Simulation summary

## CdPdH$_2$F$_8$ [No. 12]
r2SCAN+rVV10 results
conduction-band density-of-states effective mass: 8.5 m_0
electron effective density of states (Nc) at 300 K: 6.3e+20 per cm³
E$_{CB2}$ − E$_{CB1}$: 0.26 eV
hole mass: 5.2 m_0
hole DOS effective mass: 6.8 m_0
VB effective density of states at 300 K: 4.4e+20 per cm³

## magnesium carbide (MgC$_2$) [No. 136]
r2SCAN meta-GGA results
conduction-band density-of-states effective mass: 0.51 m_0
electron effective density of states (Nc) at 300 K: 9.3e+18 per cm³
E$_{CB2}$ − E$_{CB1}$: 2.53 eV
hole mass: 1.5 m_0
hole DOS effective mass: 3.7 m_0
VB effective density of states at 300 K: 1.8e+20 per cm³

## La$_2$Hf$_2$O$_5$S$_2$ [No. 139]
r2SCAN meta-GGA results
conduction-band density-of-states effective mass: 1.2 m_0
electron effective density of states (Nc) at 300 K: 3.5e+19 per cm³
E$_{CB2}$ − E$_{CB1}$: 0.67 eV
hole mass: 0.79 m_0
hole DOS effective mass: 2.8 m_0
VB effective density of states at 300 K: 1.2e+20 per cm³

## lead holmium copper selenide (PbHoCuSe$_3$) [No. 62]
r2SCAN meta-GGA results
conduction-band density-of-states effective mass: 2.6 m_0
electron effective density of states (Nc) at 300 K: 1e+20 per cm³
E$_{CB2}$ − E$_{CB1}$: 0.00 eV
hole mass: 0.94 m_0
hole DOS effective mass: 1.2 m_0
VB effective density of states at 300 K: 3.1e+19 per cm³

## Cu3TaTe3S [R3m]
r2SCAN+rVV10 results
conduction-band density-of-states effective mass: 2.5 m_0
electron effective density of states (Nc) at 300 K: 1e+20 per cm³
E$_{CB2}$ − E$_{CB1}$: 0.40 eV
hole mass: 0.44 m_0
hole DOS effective mass: 0.43 m_0
VB effective density of states at 300 K: 7.1e+18 per cm³

## CuSe$_3$I [No. 166]
r2SCAN+rVV10 results
conduction-band density-of-states effective mass: 0.99 m_0
electron effective density of states (Nc) at 300 K: 2.5e+19 per cm³
E$_{CB2}$ − E$_{CB1}$: 0.31 eV
hole mass: 3.5 m_0
hole DOS effective mass: 5.9 m_0
VB effective density of states at 300 K: 3.6e+20 per cm³

## K$_2$ReI$_2$Cl$_4$ [No. 139]
r2SCAN+rVV10 results
conduction-band density-of-states effective mass: 7.2 m_0
electron effective density of states (Nc) at 300 K: 4.8e+20 per cm³
energy offset of the next same-spin conduction band: 0.00 eV
hole mass: 2.4 m_0
hole DOS effective mass: 3.4 m_0
VB effective density of states at 300 K: 1.5e+20 per cm³

## cubic ZnS
r2SCAN meta-GGA results
conduction-band density-of-states effective mass: 0.20 m_0
electron effective density of states (Nc) at 300 K: 2.2e+18 per cm³
E$_{CB2}$ − E$_{CB1}$: 4.00 eV
hole mass: 0.76 m_0
hole DOS effective mass: 2.2 m_0
VB effective density of states at 300 K: 8.3e+19 per cm³
experiment: hole mass 0.59 m_e (zincblende, 300 K)

## cesium rubidium vanadium oxide (Cs$_2$Rb$_2$V$_2$O$_7$) [No. 12]
r2SCAN meta-GGA results
conduction-band density-of-states effective mass: 4.1 m_0
electron effective density of states (Nc) at 300 K: 2.1e+20 per cm³
E$_{CB2}$ − E$_{CB1}$: 0.01 eV
hole mass: 14 m_0
hole DOS effective mass: 13 m_0
VB effective density of states at 300 K: 1.2e+21 per cm³

## NaZnPSe$_4$ [No. 82]
r2SCAN+rVV10 results
conduction-band density-of-states effective mass: 2.2 m_0
electron effective density of states (Nc) at 300 K: 8.4e+19 per cm³
E$_{CB2}$ − E$_{CB1}$: 1.30 eV
hole mass: 2.5 m_0
hole DOS effective mass: 10 m_0
VB effective density of states at 300 K: 8.2e+20 per cm³

## FrSbCl$_4$ [No. 12]
r2SCAN+rVV10 results
conduction-band density-of-states effective mass: 3.3 m_0
electron effective density of states (Nc) at 300 K: 1.5e+20 per cm³
E$_{CB2}$ − E$_{CB1}$: 0.02 eV
hole mass: 2.8 m_0
hole DOS effective mass: 7.4 m_0
VB effective density of states at 300 K: 5e+20 per cm³

## Tl$_2$Cu(CO$_3$)$_2$ [No. 14]
r2SCAN meta-GGA results
conduction-band density-of-states effective mass: 15 m_0
electron effective density of states (Nc) at 300 K: 1.5e+21 per cm³
energy offset of the next same-spin conduction band: 0.00 eV
hole mass: 3.9 m_0
hole DOS effective mass: 4.6 m_0
VB effective density of states at 300 K: 2.4e+20 per cm³

## RbKZrF6 [P-31c]
r2SCAN meta-GGA results
conduction-band density-of-states effective mass: 1.3 m_0
electron effective density of states (Nc) at 300 K: 3.9e+19 per cm³
E$_{CB2}$ − E$_{CB1}$: 0.06 eV
hole mass: 48 m_0
hole DOS effective mass: 34 m_0
VB effective density of states at 300 K: 5.1e+21 per cm³

## Ti-Rh-Bi compound TiRhBi [No. 216]
r2SCAN meta-GGA results
conduction-band density-of-states effective mass: 2.0 m_0
electron effective density of states (Nc) at 300 K: 6.8e+19 per cm³
E$_{CB2}$ − E$_{CB1}$: 0.02 eV
hole mass: 0.90 m_0
hole DOS effective mass: 2.6 m_0
VB effective density of states at 300 K: 1.1e+20 per cm³

## cesium lanthanum erbium selenide (Cs$_3$LaEr$_2$Se$_6$) [No. 12]
r2SCAN+rVV10 results
conduction-band density-of-states effective mass: 1.2 m_0
electron effective density of states (Nc) at 300 K: 3.3e+19 per cm³
E$_{CB2}$ − E$_{CB1}$: 0.46 eV
hole mass: 0.91 m_0
hole DOS effective mass: 1.6 m_0
VB effective density of states at 300 K: 5.3e+19 per cm³

## Rb2KPuCl6 [No. 14]
r2SCAN+rVV10 results
conduction-band density-of-states effective mass: 21 m_0
electron effective density of states (Nc) at 300 K: 2.5e+21 per cm³
energy offset of the next same-spin conduction band: 0.00 eV
energy separation to the opposite-spin conduction band minimum: 1.65 eV
hole DOS effective mass: 24 m_0
VB effective density of states at 300 K: 2.9e+21 per cm³

## potassium bismuth titanium telluride (K$_3$Bi$_2$TiTe$_6$) [No. 12]
r2SCAN+rVV10 results
conduction-band density-of-states effective mass: 1.8 m_0
electron effective density of states (Nc) at 300 K: 6.3e+19 per cm³
energy offset of the next same-spin conduction band: 0.10 eV
energy separation to the opposite-spin conduction band minimum: 0.54 eV
hole mass: 1.0 m_0
hole DOS effective mass: 1.3 m_0

## rubidium lead cadmium telluride (Rb$_2$PbCd$_2$Te$_4$) [No. 12]
r2SCAN+rVV10 results
conduction-band density-of-states effective mass: 0.88 m_0
electron effective density of states (Nc) at 300 K: 2.1e+19 per cm³
E$_{CB2}$ − E$_{CB1}$: 0.08 eV
hole mass: 0.74 m_0
hole DOS effective mass: 2.7 m_0
VB effective density of states at 300 K: 1.1e+20 per cm³

## BiIrSe [P213]
r2SCAN meta-GGA results
conduction-band density-of-states effective mass: 1.4 m_0
electron effective density of states (Nc) at 300 K: 4.1e+19 per cm³
E$_{CB2}$ − E$_{CB1}$: 0.00 eV
hole mass: 0.41 m_0
hole DOS effective mass: 2.2 m_0
VB effective density of states at 300 K: 8.3e+19 per cm³

## Ba$_4$AlSbO$_8$ [No. 65]
r2SCAN meta-GGA results
conduction-band density-of-states effective mass: 0.49 m_0
electron effective density of states (Nc) at 300 K: 8.6e+18 per cm³
E$_{CB2}$ − E$_{CB1}$: 0.33 eV
hole mass: 1.8 m_0
hole DOS effective mass: 5.3 m_0
VB effective density of states at 300 K: 3.1e+20 per cm³

## Cd2PCl [I-42d]
r2SCAN+rVV10 results
conduction-band density-of-states effective mass: 0.17 m_0
electron effective density of states (Nc) at 300 K: 1.8e+18 per cm³
E$_{CB2}$ − E$_{CB1}$: 1.82 eV
hole mass: 1.8 m_0
hole DOS effective mass: 4.9 m_0
VB effective density of states at 300 K: 2.8e+20 per cm³

## calcium magnesium manganese fluoride (CaMgMnF$_6$) [No. 163]
r2SCAN+U results
conduction-band density-of-states effective mass: 0.57 m_0
electron effective density of states (Nc) at 300 K: 1.1e+19 per cm³
energy offset of the next same-spin conduction band: 1.06 eV
ΔE to next VB (same spin): 0.00 eV

## C$_6$H$_{14}$Cl$_3$N$_2$NaO$_8$ [No. 2]
r2SCAN+rVV10 results
conduction-band density-of-states effective mass: 7.1 m_0
electron effective density of states (Nc) at 300 K: 4.8e+20 per cm³
E$_{CB2}$ − E$_{CB1}$: 0.05 eV
hole mass: 5.0 m_0
hole DOS effective mass: 6.0 m_0
VB effective density of states at 300 K: 3.7e+20 per cm³

## C$_9$H$_{13}$NO$_4$ [No. 9]
r2SCAN+rVV10 results
conduction-band density-of-states effective mass: 7.2 m_0
electron effective density of states (Nc) at 300 K: 4.8e+20 per cm³
E$_{CB2}$ − E$_{CB1}$: 0.00 eV
hole mass: 7.8 m_0
hole DOS effective mass: 11 m_0
VB effective density of states at 300 K: 9.3e+20 per cm³

## BaSi(PO$_4$)$_2$ [No. 12]
r2SCAN meta-GGA results
conduction-band density-of-states effective mass: 0.53 m_0
electron effective density of states (Nc) at 300 K: 9.8e+18 per cm³
E$_{CB2}$ − E$_{CB1}$: 1.21 eV
hole mass: 2.3 m_0
hole DOS effective mass: 4.0 m_0
VB effective density of states at 300 K: 2e+20 per cm³

## francium rubidium americium fluoride (Fr$_2$RbAmF$_6$) [No. 166]
r2SCAN meta-GGA results
conduction-band density-of-states effective mass: 17 m_0
electron effective density of states (Nc) at 300 K: 1.8e+21 per cm³
energy offset of the next same-spin conduction band: 1.28 eV
energy separation to the opposite-spin conduction band minimum: 1.42 eV
hole DOS effective mass: 33 m_0
VB effective density of states at 300 K: 4.7e+21 per cm³

## lanthanum zinc aluminum selenide (La$_3$ZnAlSe$_7$) [No. 173]
r2SCAN+rVV10 results
conduction-band density-of-states effective mass: 2.4 m_0
electron effective density of states (Nc) at 300 K: 9.1e+19 per cm³
E$_{CB2}$ − E$_{CB1}$: 0.14 eV
hole mass: 1.0 m_0
hole DOS effective mass: 1.3 m_0
VB effective density of states at 300 K: 3.6e+19 per cm³

## manganese molybdenum nitride (MnMoN$_2$) [No. 194]
r2SCAN meta-GGA results
conduction-band density-of-states effective mass: 0.85 m_0
electron effective density of states (Nc) at 300 K: 2e+19 per cm³
energy offset of the next same-spin conduction band: 0.01 eV
hole mass: 1.3 m_0
hole DOS effective mass: 1.2 m_0
VB effective density of states at 300 K: 3.3e+19 per cm³

## ordered AgBSe$_{1.5}$S$_{0.5}$ [No. 5]
r2SCAN meta-GGA results
conduction-band density-of-states effective mass: 0.32 m_0
electron effective density of states (Nc) at 300 K: 4.5e+18 per cm³
E$_{CB2}$ − E$_{CB1}$: 0.39 eV
hole mass: 0.91 m_0
hole DOS effective mass: 2.3 m_0
VB effective density of states at 300 K: 9e+19 per cm³

## rubidium strontium osmium oxide (RbSr$_2$OsO$_5$) [No. 71]
r2SCAN meta-GGA results
conduction-band density-of-states effective mass: 7.6 m_0
electron effective density of states (Nc) at 300 K: 5.3e+20 per cm³
energy offset of the next same-spin conduction band: 0.00 eV
hole mass: 12 m_0
hole DOS effective mass: 8.2 m_0
VB effective density of states at 300 K: 5.9e+20 per cm³

## uranium tungsten oxide (UWO$_5$) [No. 17]
r2SCAN+U results
conduction-band density-of-states effective mass: 5.7 m_0
electron effective density of states (Nc) at 300 K: 3.4e+20 per cm³
energy offset of the next same-spin conduction band: 0.23 eV
energy separation to the opposite-spin conduction band minimum: 0.03 eV
hole mass: 2.9 m_0
hole DOS effective mass: 4.3 m_0

## C$_{34}$H$_{30}$N$_4$O$_{12}$ [No. 2]
r2SCAN+rVV10 results
conduction-band density-of-states effective mass: 7.7 m_0
electron effective density of states (Nc) at 300 K: 5.3e+20 per cm³
E$_{CB2}$ − E$_{CB1}$: 0.38 eV
hole mass: 10 m_0
hole DOS effective mass: 8.4 m_0
VB effective density of states at 300 K: 6.1e+20 per cm³